{"compound": "BGa2AlN4", "space_group": "P-42m", "method": "PBEsol", "mean electron mass [electron masses]": 0.29}
{"compound": "B3 beryllium telluride", "system": "uniaxial strain ε = -1% along [111]", "method": "TASK", "mean electron mass [electron masses]": 0.35}
{"compound": "wurtzite AlN", "space_group": "P63mc", "system": "-0.75% biaxial strain in the (0001) plane", "method": "LDA", "mean electron mass [electron masses]": 0.32}
{"compound": "AgScSe₂", "space_group": "#164", "system": "biaxially strained by +1.5% in the (0001) plane", "method": "GLLB-SC", "mean electron mass [electron masses]": 0.81}